DFT results

When Sn2InNaF8 [P2/m, monoclinic] is calculated with r²SCAN+rVV10, the in-plane conduction-band effective mass is 0.75 mₑ, the electron effective mass for density of states calculations is 0.64 mₑ, the conduction-band effective DOS at 300 K is 1.3e+19 cm⁻³, the spacing of the two lowest CBs is 0.86 eV, the mh* is 5.5 mₑ and the in-plane hole mass is 4.2 mₑ. We ran r²SCAN with HSE06 band edges on a Mg-site vacancy in wurtzite-derived Mg2PN3 (growth conditions most conducive to defect formation) (remark: further charges may be stable) and found that its defect formation enthalpy with the Fermi energy at midgap is 1.52 eV. When N incorporated on the C sublattice (next to 6 V) in TaVCSi [P-3m1, trigonal] (1-in-8 replacement) is calculated with PBEsol+DMFT, the largest long-lived d-shell local moment in the paramagnetic state is 0.157 μ_B and the largest instantaneous d-shell magnetic moment is 1.784 μ_B. We ran r²SCAN+rVV10 on MnPt (110) (P4/mmm) covered by Ti5Se4 (100) (I4/m) and found that its ideal work of separation is 1.54 J/m^2, its minimum interfacial distance is 2.50 Å and its contact potential difference Φ(Ti5Se4) − Φ(MnPt) is -0.96 eV. When Ir incorporated on the Pb sublattice in β-PbO [Pbcm, orthorhombic] (1-in-16 replacement) is calculated with GGA-PBEsol (remark: doubtful: it includes the strain energy of another functional's geometry), the substitutional energy is 3.44 eV. When GaCo2LaC [Cmcm, orthorhombic] is calculated with HSE06 hybrid DFT, the calculated electronic band gap is 0.00 eV. When TaV3Se8 [R-3m] is calculated with r²SCAN+rVV10, the incompressibility is 36 GPa. We ran r²SCAN+rVV10 on Sc6Bi5Te [C2/m] and found that its stiffness matrix element C44 is 52.9 GPa, its stiffness matrix element C55 is 52.9 GPa, its stiffness matrix element C66 is 40.1 GPa, its stiffness matrix element C15 is -18.2 GPa, its stiffness matrix element C25 is 17.9 GPa and its stiffness matrix element C35 is -0.2 GPa. We ran HSE06 hybrid DFT on B3AlP3As [Amm2, orthorhombic] (1.5 GPa) and found that its volume is 14.1 Å³ per atom. When Co incorporated on the Ga sublattice in ordered Ga0.25Al0.75N [Pm, monoclinic] is calculated with the study of a defect (r²SCAN, against HSE06's band edges), the defect formation energy (DFE) with EF at the center of the band gap, under defect-favoring growth conditions is 2.45 eV. When Ge3Si2C [P3m1, trigonal] (-0.5% (10-10) biaxial strain) is calculated with GFN1-xTB (tight binding), the density of electronic states g(E) within roughly 0.2 eV on either side of the Fermi level is 0.129 states/eV per atom, the energy relative to the unstrained structure is 0.182 meV atom⁻¹ and the average of the two in-plane principal stresses (tension taken as positive) is -0.275 GPa. We ran r2SCAN meta-GGA on Ga7Cu5La [Imm2, orthorhombic] and found that its average formation energy E_f for a vacancy set is 0.44 eV. When Al4Ga2PtLa [P4/mmm, tetragonal] is calculated with r2SCAN meta-GGA, the product of resistivity and electron mean free path along the least favourable axis is 29.9 ×10⁻¹⁶ Ω m². We ran HSE06 hybrid DFT on MgLi2SiSe4 [Pmn21] and found that its calculated electronic band gap is 3.49 eV. When ZnCuCoLa2 [P21/m, monoclinic] is calculated with r2SCAN meta-GGA, the spectral extent of optical hyperbolicity is 0.00 eV and the mean imaginary dielectric constant ε₂ due to interband transitions at wavelengths of 800 to 2500 nm is 48. When electrons in CsAs4F13 [I-4] is calculated with HSE06+SOC, the maximum S²σ/τ at 300 K is 8.8 ×10¹⁰ W/(m K² s), the maximum S²σ/τ at 600 K is 13 ×10¹⁰ W/(m K² s) and the maximum S²σ/τ at 900 K is 12 ×10¹⁰ W/(m K² s). We ran r²SCAN+rVV10 on As2Se3 [Pnma, orthorhombic] and found that its ⟨V_Bader⟩(As) is 19.9 Å^3 and its ⟨V_Bader⟩(Se) is 28.3 Å^3. When V6Si5 (101) [Ibam, orthorhombic] is calculated with GGA-PBEsol, the surface energy σ is 2.50 J/m^2. We ran r²SCAN+rVV10 on Sc5SbTe5 (001) [C2/m, monoclinic] (a half-occupied layer of Te termination above ScTe) and found that its surface energy σ is 0.71 J/m^2. When YSr2SbO6 (01-12) [R-3, rhombohedral] (O termination above 2 Sr, from the bulk band edges) is calculated with HSE06 hybrid DFT, the surface ionization potential is 5.37 eV. We ran r2SCAN meta-GGA on SnGaRaH [P3m1, trigonal] and found that its Eg (r2SCAN, no SOC) is 0.43 eV. We ran r2SCAN meta-GGA on InMg2Sr [P4/nmm, tetragonal] and found that its product of resistivity and electron mean free path along the least favourable axis is 100 ×10⁻¹⁶ Ω m². When ZnCuYAs2 [P3m1, trigonal] is calculated with r2SCAN meta-GGA, the pressure coefficient dω/dp of the highest optical phonon is 3.9 cm-1/GPa, the −∂ln ν/∂ln V for the topmost phonon mode is 1.57, the smallest Gruneisen parameter of phonon modes at 50 cm-1 and above is 1.2 and the bulk modulus of elasticity is 87 GPa. When Chinese purple (CuBaSi2O6) [I41/acd, tetragonal] is calculated with r2SCAN meta-GGA, the rms displacement of Ba along c at 298 K is 0.100 Å, the u_rms,⊥c(Ba, 298 K) is 0.104 Å, the rms displacement of Cu along c at 298 K is 0.092 Å, the u_rms,⊥c(Cu, 298 K) is 0.079 Å, the rms displacement of Si along c at 298 K is 0.098 Å and the u_rms,⊥c(Si, 298 K) is 0.071 Å. We ran r²SCAN shifted to the HSE06 gap on Ag2BeGeO4 [I-4] and found that its refractive index perpendicular to the c axis at 589 nm is 2.06 and its c-axis refractive index at 589 nm is 2.04. We ran r2SCAN meta-GGA on Al4AuPt [P4/mmm, tetragonal] and found that its ⟨q_Bader⟩(Pt) is -4.20 e, its ⟨q_Bader⟩(Au) is -3.45 e and its ⟨q_Bader⟩(Al) is 1.91 e. We ran r2SCAN meta-GGA on LaPt2Al [Pnma] and found that its Al quadrupolar coupling constant CQ (absolute value) is 5.18 MHz and its Al NQR frequency ν_NQR (highest line) is 1.46 MHz. When Mg2Na3SbSe6 [C2/m, monoclinic] is calculated with r2SCAN meta-GGA, the electric field gradient Vzz at Mg is 0.152 ×10²¹ V/m², the η of the EFG at Mg is 0.38, the Mg quadrupolar coupling constant CQ (absolute value) is 0.731 MHz, the Mg NQR frequency ν_NQR (highest line) is 0.214 MHz, the electric field gradient Vzz at Sb is -0.77 ×10²¹ V/m² and the η of the EFG at Sb is 0.37. We ran GGA-PBEsol on Ga4Au2YCa [Amm2, orthorhombic] and found that its density of electronic states g(E) within roughly 0.2 eV on either side of the Fermi level is 0.236 states/eV per atom. When Si0.66Mg0.34OxNy glass (N/(N+O) = 0.21) is calculated with r²SCAN+rVV10 (remark: a learned potential made the glass), the dens. is 2.781 g/cm³, the Young's modulus is 112.551 GPa, the cation coordination number (mean) is 4.245, the average bond length is 1.807 Å and the energy of formation is -2.542 eV per atom. When a configurationally random alloy of PdTe1−xBix (x = 0.5) [P63/mmc, hexagonal] is calculated with r2SCAN meta-GGA, the volume is 22.2 Å³ per atom. We ran r²SCAN+rVV10 with HSE06 band edges on the 2D heterostructure MoxW1−xSe2 (x = 0.25)/WTeS and found that its conduction band discontinuity ΔEc (positive if higher in Mo0.25W0.75Se2) is 0.764 eV.